Computed values

crystal & space group & system & functional & remark & maximum PF/τ at 300 K [×10¹⁰ W/(m K² s)] & maximum PF/τ at 600 K [×10¹⁰ W/(m K² s)] & maximum PF/τ at 900 K [×10¹⁰ W/(m K² s)] \\
\hline
Ba$_{4}$Zn$_{3}$F$_{14}$ & P$\bar{6}$2m, no. 189 & positive charge carriers (holes) & r2SCAN + spin-orbit coupling & The holes are so heavy that they may hop rather than move in bands, which the calculation assumes & 4.2 & 7.8 & 8.9 \\